DFT results

According to r2SCAN, Mg2Ag5Sn2 (space group Amm2) has a V/N of 20.0 Å³ per atom.
At the MACE-MPA-0 (machine-learned potential) level, Hg2Mn3Se4Te (space group Imm2) shows a heat of formation of -0.30 eV/atom.
According to r2SCAN, LaC2 (space group I4/mmm) (keeping the EuC2 lattice) has a D(E) averaged from about 0.2 eV below to about 0.2 eV above EF of 0.315 states/eV per atom and a Fermi-surface average of vF of 7.656 10⁵ m/s.
According to r2SCAN, ReTc (space group P-6m2) has a resistivity–mean free path product along the worst axis of 6.13 ×10⁻¹⁶ Ω m².
According to r2SCAN, KAg2SbS3 (space group P-1) has an energy above the ground-state hull of 6 meV per atom, a crystal binding energy relative to isolated atoms of 3.12 eV/atom, a density ρ of 4.47 g cm⁻³ and a formation energy per atom including spin-orbit coupling of -0.548 eV/atom.
At the r2SCAN level, KBPO4F (space group Cc) shows an oxygen 2p occupation number per atom of 5.0, a DOS-weighted average of E − E_VBM over occupied O 2p states of -2.66 eV, a fluorine 2p occupation number per atom of 5.6 and a DOS-weighted average of E − E_VBM over occupied F 2p states of -3.67 eV.
According to r2SCAN+rVV10, Rb5O2Cl2 (space group C2/m) has a net magnetic moment μ of 0.00 Bohr magnetons per atom.
At the r2SCAN level, TaGa2 (space group Cmcm) shows a resistivity–mean free path product along the worst axis of 25.7 ×10⁻¹⁶ Ω m².
According to r2SCAN, Cs4ZnP2 (space group R-3m) ((0001)-plane biaxial strain: +1.6%, cell clamped out of plane) has a static εr of 9.2.
At the PBEsol level, CdAl4As4S (space group R3m) shows a directional harmonic mean hole mass ⟨1/mh*⟩⁻¹ of 0.278 m_e, a G_VRH of 34.43 GPa, a Young's modulus (Voigt–Reuss–Hill average) of 88.71 GPa, an elastic constant C11 of 122.5 GPa and an elastic constant C12 of 45.71 GPa.
At the SevenNet-0 (machine-learned potential) level, Mn3FeAl4 (space group P4/mmm) (-1.5% (110) biaxial strain) shows a softest optical mode frequency at q = 0 (negative if unstable) of 104.1 cm^-1.
At the r2SCAN level, BaCa2Si6 (space group Immm) shows a modulus of rigidity of 32.4 GPa, an elastic modulus of 81.7 GPa, a Poisson ratio of 0.26, a density ρ of 3.04 g cm⁻³, an inverse volume compressibility of 54.4 GPa and a universal anisotropy index A^U of 0.81.
According to r2SCAN+rVV10 shifted to the HSE06 gap, K3Ca2USe6 (space group C2/m) has a calculated E_onset − Eg of 0.39 eV, a direct-transition absorption onset at α = 10 × 10⁴ cm⁻¹ of 2.97 eV, a direct contribution to the absorption coefficient at 589 nm of 0.00 per μm and a photovoltaic efficiency limit of a 0.5 μm film from direct optical transitions of 6.2 %.
According to r2SCAN+rVV10, Ta4S9Br8 (space group I4mm) has an energy above the ground-state hull of 3 meV per atom, a crystal binding energy relative to isolated atoms of 4.39 eV/atom, a density ρ of 4.84 g cm⁻³ and a formation energy per atom including spin-orbit coupling of -0.915 eV/atom.
At the optB88-vdW level, HfZrTiSe6 (space group P312) shows a softest optical mode frequency at q = 0 (negative if unstable) of 58.70 cm^-1.
According to HSE06, C13H13ClCuN2O3 (space group P-1) has a calculated band gap of 3.20 eV.
According to r2SCAN+U+rVV10, Cr(NH3)3Br3 (space group P-1) has a net magnetic moment μ of 0.19 Bohr magnetons per atom.
According to r2SCAN+rVV10, AgMnTe4 (space group C2/m) has a silver 4d occupation number per atom of 9.8, an occupied Ag 4d band center relative to the Fermi level of -5.00 eV, a manganese 3d occupation number per atom of 5.5, an occupied Mn 3d band center relative to the Fermi level of -3.47 eV, a tellurium 5s occupation number per atom of 1.9 and an occupied Te 5s band center relative to the Fermi level of -11.54 eV.
At the r2SCAN level, Sr3Mn2Sn7 (space group Cmmm) shows a DOS at EF with SOC of 0.37 per eV per atom.
At the HSE06 level, Sr2PdO3 (space group Immm) shows a calculated min. direct gap of 2.29 eV and a calculated energy gap including spin-orbit interaction of 2.04 eV.
According to HSE06, S on O's site next to a vacancy of O in monoclinic HfO2 (space group P21/c) (remark: S_O–v_O(+8) is lower with its parts further apart; S_O–v_O(+8) has rearranged away from the named sites; S_O–v_O(+8) may not be converged; the host may rearrange around S_O–v_O(+8); a level of S_O–v_O may be missing) has a metastable (7+/8+) defect level above the top of the valence band of 1.32 eV and a metastable (7+/8+) defect level below the bottom of the conduction band of 4.37 eV.
According to r2SCAN+rVV10, Tl2PbUSe4 (space group P2/m) has a thallium 6s occupation number per atom of 1.9, a DOS-weighted average of E − E_VBM over occupied Tl 6s states of -4.90 eV, a thallium 6p occupation number per atom of 0.9, a lead 6s occupation number per atom of 1.9, a DOS-weighted average of E − E_VBM over occupied Pb 6s states of -7.27 eV and a lead 6p occupation number per atom of 1.6.
At the EAM (force field) level, L12 TiAl3 (space group Pm-3m) (+1.5% shear strain between [110] and [001]) shows a softest optical mode frequency at q = 0 (negative if unstable) of 229.2 cm^-1.
According to r2SCAN, La2Ir7 (space group R-3m) has a resistivity–mean free path product along the worst axis of 22.0 ×10⁻¹⁶ Ω m².
According to r2SCAN + SOC, holes in BaHf(PO4)2 (space group P-3m1) (remark: The holes are so heavy that they may hop rather than move in bands, which the calculation assumes) has a Seebeck coefficient S at T = 300 K and doping concentration 1e+18 cm⁻³ of 809 μV/K, a Seebeck coefficient S at T = 300 K and doping concentration 1e+19 cm⁻³ of 611 μV/K, a Seebeck coefficient S at T = 300 K and doping concentration 1e+20 cm⁻³ of 413 μV/K and a Seebeck coefficient S at T = 300 K and doping concentration 1e+21 cm⁻³ of 215 μV/K.
According to r2SCAN+rVV10, YAsTe (space group Pnma) has a modulus of rigidity of 41.5 GPa, an elastic modulus of 103 GPa, a Poisson ratio of 0.24, a density ρ of 6.39 g cm⁻³, an inverse volume compressibility of 63.9 GPa and a universal anisotropy index A^U of 0.43.
At the HSE06 + SOC level, α-TiNI (space group Pmmn) shows an undoped electrical conductivity over relaxation time along the a axis at 300 K of 0.00041 ×10¹⁸ per Ω m s, an undoped electrical conductivity over relaxation time along the a axis at 600 K of 0.10 ×10¹⁸ per Ω m s, an undoped electrical conductivity over relaxation time along the a axis at 900 K of 0.82 ×10¹⁸ per Ω m s, an undoped electrical conductivity over relaxation time along the b axis at 300 K of 0.00024 ×10¹⁸ per Ω m s, an undoped electrical conductivity over relaxation time along the b axis at 600 K of 0.052 ×10¹⁸ per Ω m s and an undoped electrical conductivity over relaxation time along the b axis at 900 K of 0.39 ×10¹⁸ per Ω m s.
According to r2SCAN, a Ti-on-Hf substitution paired with a Hf vacancy in HfSiO4 (space group I41/amd) (remark: the host may rearrange around Ti_Hf–v_Hf(+1); the host may rearrange around v_Hf(+1)) has a complex binding energy (positive if bound) for (Ti_Hf-V_Hf)• from Ti_Hf× + V_Hf• of 0.62 eV.
According to r2SCAN+rVV10, NiIn2Sb3 (space group Cmc21) has a density ρ of 6.18 g cm⁻³, an energy above the convex hull of competing phases of 56 meV per atom, a crystal binding energy relative to isolated atoms of 3.27 eV/atom and a DOS(EF) of 0.21 per eV per atom.
According to HSE06, a Si-on-Al substitution paired with an O self-interstitial in corundum (Al2O3) (remark: some electrons of Si_Al(-3) may be the host's own) has a complex binding energy (positive if bound) for n-type limit, EF = Ec of -0.21 eV.
At the r2SCAN level, YAl5 (space group P6322) shows a N_4d(EF) of Y in states/(eV·Y atom) of 0.67 and a N_3p(EF) of Al in states/(eV·Al atom) of 0.21.
According to r2SCAN+rVV10 shifted to the HSE06 gap, K2CaSnBr6 (space group R3) has a static index of refraction (electronic only) of 1.87, a clamped-ion dielectric permittivity ε(∞) of 3.49, an optical constant n at 589 nm of 1.94, a double refraction at long wavelengths of 0.019, a Δn(589 nm) of 0.019 and a Vd of 17.